## CsAgSnCl6 [P312], neutral Xe_i, 27 atoms per supercell
HSE06 results
largest displacement magnitude among host-lattice atoms: 1.775 Å

## Hf3Pt2PdZnIn2 [Cm], neutral Zn_i, 27 atoms per supercell
r²SCAN results
largest displacement magnitude among host-lattice atoms: 0.565 Å

## CaCo3B2 [P6/mmm], neutral C_i, 36 atoms per supercell
r²SCAN results
largest displacement magnitude among host-lattice atoms: 0.743 Å

## MgCdZnSe3 [P63mc], neutral H_i, 36 atoms per supercell
r²SCAN results
largest displacement magnitude among host-lattice atoms: 0.316 Å